Task: estimate the EAM (force field) result for Zr2Co2Cu [Immm] (remark: doubtful: it relaxed to a cell whose proportions differ from the given one's by over 8%).
Answer: volume of the unit cell (Z = 2) 153.1 Å³

Task: estimate the DFT-r2SCAN result for Ni2TeI [P4mm].
Answer: unit cell volume (4 atoms) 95.20 Å³

Task: estimate the DFT-r2SCAN result for InB5P3As3 [Cm].
Answer: unit-cell volume (Z = 2) 349.8 Å³

Task: estimate the PET-OMat-S (machine-learned potential) result for HfAuZn [P-6m2].
Answer: unit-cell volume (Z = 1) 53.29 Å³

Task: estimate the DFT-r2SCAN result for double perovskite Sr2CoWO6 [I4/m].
Answer: unit cell volume 247.0 Å³, number of formula units Z 2 and volume per atom 12.35 Å³

Q: What does DFT-r2SCAN give for NaRa7Pt [I4mm]?
A: The cell volume V is 1131 Å³, the number of atoms in the cell is 18 and the volume per atom is 62.85 Å³.

Task: estimate the r2SCAN+rVV10 result for Ho5InTe4 [I4/m].
Answer: unit cell volume 573.2 Å³ and number of formula units Z 2

Task: estimate the r2SCAN+D4 result for α-ZrNI [Pmmn].
Answer: cell volume V 147.8 Å³ and number of atoms in the cell 6

Task: estimate the SOGGA11-X result for CaSe2 [C2/c].
Answer: volume of the conventional unit cell 320.6 Å³ and number of formula units Z 4

Q: What does PET-MAD-S 1.6 (machine-learned potential) give for CdNbF6 [Fm-3m]?
A: The cell volume V (32 atoms) is 594.0 Å³ and the volume per atom is 18.56 Å³.

Task: estimate the DFT-r2SCAN result for KMg2(BF4)F4 [P21/m].
Answer: volume of the unit cell 323.5 Å³ and number of atoms in the cell 24

Q: What does DFT-PBEsol give for Cu2CoTiSe4 [I-42m]?
A: The unit-cell volume is 331.0 Å³ and the number of atoms in the cell is 16.